When NiPS (#15) is calculated with r²SCAN, the crystal density is 4.13 g/cm^3, the ΔE vs. competing phases is -3 meV atom⁻¹ and the cohesive energy per atom is 4.12 eV atom⁻¹.
When NiCr2S4 (nickel chromium sulfide) (#12) is calculated with r2SCAN+rVV10, the crystal density is 4.30 g/cm^3.